First-principles data

Within DFT-PBEsol, PbO2 [I41/amd] (-3% biaxial strain in the (100) plane) is found to have a frequency of the lowest Γ-point optical mode (negative values denote imaginary frequencies) of 41.39 cm^-1.
Within DFT (LDA), rhombohedral tin(II) selenide [R-3m, rhombohedral] is found to have a frequency of the lowest Γ-point optical mode (negative values denote imaginary frequencies) of 60.78 cm^-1.
lautite (CuAsS) [Pnma, orthorhombic] was studied in DFT-r2SCAN, where its frequency of the lowest Γ-point optical mode (negative values denote imaginary frequencies) equals 44.62 cm^-1, its lattice thermal conductivity (κ_xx + κ_yy + κ_zz)/3 at 300 K equals 8.705 W/(m·K) and its lattice thermal conductivity (κ_xx + κ_yy + κ_zz)/3 at 300 K with one isotope per element equals 8.746 W/(m·K).
Within DFT-PBEsol, TiS [P-6m2] (+1.5% shear strain between [1-100] and [0001]) is found to have a frequency of the lowest Γ-point optical mode (negative values denote imaginary frequencies) of 341.2 cm^-1.
Within DFT-PBEsol, NiP [Cmcm] is found to have a frequency of the lowest Γ-point optical mode (negative values denote imaginary frequencies) of 77.62 cm^-1.
Within DFT-PBEsol, rhombohedral Ta2AlC (tantalum aluminum carbide) [R3m, rhombohedral] is found to have a frequency of the lowest Γ-point optical mode (negative values denote imaginary frequencies) of 137.8 cm^-1, a 300 K lattice-scattering resistivity in the basal plane of 9.431 μΩ-cm, a c-axis electron-phonon resistivity at 300 K of 56.58 μΩ-cm, a total EPC strength λ of 0.307 and an electronic mean free path at T = 300 K of 10.77 nm. Measurements on Ta2AlC (P63/mmc) find a resistivity of 25.6 μΩ cm (ceramic) and a resistivity of 23 μΩ cm (273 K).
Within DFT (LDA), ZrPtIn [F-43m] is found to have a frequency of the lowest Γ-point optical mode (negative values denote imaginary frequencies) of 147.8 cm^-1.
orthorhombic GeSSe [I212121, orthorhombic] was studied in PET-OMAD-S (machine-learned potential), where its frequency of the lowest Γ-point optical mode (negative values denote imaginary frequencies) equals 47.16 cm^-1.
Within PET-OMAD-S (machine-learned potential), cubic SnAgGe (tin silver germanide) [F-43m, cubic] is found to have a frequency of the lowest Γ-point optical mode (negative values denote imaginary frequencies) of 100.8 cm^-1.
Within SOGGA, tetragonal SrAgGe3 (strontium silver germanide) [I4mm, tetragonal] is found to have a frequency of the lowest Γ-point optical mode (negative values denote imaginary frequencies) of 71.83 cm^-1.
Sc5Cr [Cmmm] was studied in DFT-PBEsol (remark: not the ground state), where its frequency of the lowest Γ-point optical mode (negative values denote imaginary frequencies) equals 61.08 cm^-1.
monoclinic CaAuO2 (calcium gold oxide) [C2/m, monoclinic] (in the unit cell of SrAuO2) was studied in PET-OMAD-S (machine-learned potential), where its frequency of the lowest Γ-point optical mode (negative values denote imaginary frequencies) equals 42.05 cm^-1.
Within PET-MAD-S 1.6 (machine-learned potential), Ti6Cd2Cu [Fmmm] (+0.75% uniaxial strain along [010]) is found to have a frequency of the lowest Γ-point optical mode (negative values denote imaginary frequencies) of 77.82 cm^-1.
Within CAM-B3LYP, monoclinic KNa2TlBrCl3 [Pm, monoclinic] (ε_biax = +3% in the (001) plane) is found to have a frequency of the lowest Γ-point optical mode (negative values denote imaginary frequencies) of 43.79 cm^-1.
Within DFT-r2SCAN, rhombohedral ordered Sn0.1Ge0.3Si0.6 [R3m, rhombohedral] (under biaxial strain of +2.4% in the (0001) plane, other dimensions fixed) is found to have a frequency of the lowest Γ-point optical mode (negative values denote imaginary frequencies) of 52.50 cm^-1.
ZrGeO4 [I-4m2] was studied in PET-OMat-S+D3(BJ) (machine-learned potential), where its frequency of the lowest Γ-point optical mode (negative values denote imaginary frequencies) equals 149.4 cm^-1, its lattice thermal conductivity (κ_xx + κ_yy + κ_zz)/3 at 300 K equals 8.587 W/(m·K), its lattice thermal conductivity perpendicular to the c axis at 300 K equals 9.481 W/(m·K), its κ_ph ∥ c at 300 K equals 6.798 W/(m·K) and its lattice thermal conductivity (κ_xx + κ_yy + κ_zz)/3 at 300 K with one isotope per element equals 8.655 W/(m·K).
monoclinic Eu-Cu-Sn compound EuCu2Sn2 [C2/m, monoclinic] (in the unit cell of CaCu2Sn2) was studied in MACE-MPA-0 (machine-learned potential), where its frequency of the lowest Γ-point optical mode (negative values denote imaginary frequencies) equals 69.04 cm^-1.
Within Tersoff (force field), β-cristobalite silicon dioxide [I-42d, tetragonal] is found to have a frequency of the lowest Γ-point optical mode (negative values denote imaginary frequencies) of 140.1 cm^-1.
tetragonal Mo-Pt-Al compound MoPtAl2 [P4/mmm, tetragonal] (ε_biax = -2% in the (001) plane) was studied in HSEsol+SOC, where its frequency of the lowest Γ-point optical mode (negative values denote imaginary frequencies) equals 103.3 cm^-1.
hexagonal LuAgO2 (lutetium silver oxide) [P63/mmc, hexagonal] was studied in r2SCAN+D3(BJ), where its frequency of the lowest Γ-point optical mode (negative values denote imaginary frequencies) equals 19.63 cm^-1, its average high-frequency dielectric constant equals 4.864, its long-wavelength index of refraction (isotropic average) equals 2.205 and its birefringence n_∥ − n_⊥ relative to the optic axis equals -0.067.
Within PET-OMAD-S (machine-learned potential), CuScCl4 [I-4] is found to have a frequency of the lowest Γ-point optical mode (negative values denote imaginary frequencies) of 57.78 cm^-1.
Within PET-MAD-S 1.6 (machine-learned potential), YTlSSe [P-6m2] (-1.2% uniaxial strain along [0001]) is found to have a frequency of the lowest Γ-point optical mode (negative values denote imaginary frequencies) of 32.87 cm^-1.
Within DFT-PBEsol, orthorhombic LaReSi2 (lanthanum rhenium silicide) [Cmcm, orthorhombic] is found to have a frequency of the lowest Γ-point optical mode (negative values denote imaginary frequencies) of 72.16 cm^-1.
Within DFT (LDA), orthorhombic LiHTe [Ama2, orthorhombic] is found to have a frequency of the lowest Γ-point optical mode (negative values denote imaginary frequencies) of 53.87 cm^-1, an average high-frequency dielectric constant of 4.545 and a long-wavelength index of refraction (isotropic average) of 2.132.